Simulation summary

## NiRh7Pd2 intermetallic (C2)
HISS results
remark: another spin order may be lower
M_tot: 11.80 μB per formula unit

## L10 CdPt
r2SCAN meta-GGA results
magnetic moment per formula unit: 0.00 μB

## Cu7GaAl4 (C2/m)
r2SCAN meta-GGA results
magnetic moment: 0.00 μB/formula unit

## K7Ba8Nb8S32H (P1)
HSEsol results
magnetic moment: 0.00 μB/formula unit